Crystal  Space group  Case  Functional  Remark  Result  expt.
antiperovskite Ba3SnO  Pm-3m, No. 221  -  PBE0-1/3  doubtful: the k-mesh, or the interpolation on it, may be too coarse  computed smallest direct gap 0.652 eV  -
CdZnS2  P3m1, No. 156  -  GW (G0W0@HSE06)  -  computed smallest direct gap 2.925 eV  -
SnAt2  P6_3mc, No. 186  -  rev-vdW-DF2  -  computed smallest direct gap 0.995 eV  -
Rb2SnSe2O8  R-3m, No. 166  -  PBEsol  -  computed smallest direct gap 3.365 eV  -
Mg2GaPN4  Pmn21  -  M05  -  computed smallest direct gap 5.264 eV  -
In5Ga3Te4Se4  P3m1, No. 156  under 6 GPa  B1WC  -  computed smallest direct gap 0.847 eV  -
CaLaAgSe3  P2_1/m, No. 11  -  OFR2  -  computed smallest direct gap 1.053 eV  -
NiAs-type MgSe  P63/mmc  +1.5% biaxial strain in the (0001) plane, other dimensions held  HSE06  -  computed smallest direct gap 3.206 eV; energy relative to the unstrained cell 4.731 meV/atom; mean in-plane stress, positive in tension 2.343 GPa  unstrained MgSe (zincblende, F-43m): band gap = 4.0 eV
CaZrHf2O7  C2, No. 5  -1% (001) biaxial strain  revM06  -  computed smallest direct gap 7.878 eV  -
GeIn2S4  C2/m, No. 12  -  HSE06  -  computed smallest direct gap 1.735 eV  -
CsRbSr2P2  P4mm, No. 99  cell parameters taken from CsRbSr2As2  LC-ωPBE  -  computed smallest direct gap 6.338 eV  -
Pb3SnS4  C2/m  +1.5% biaxial strain in the (001) plane  HSE03  -  computed smallest direct gap 0.468 eV  -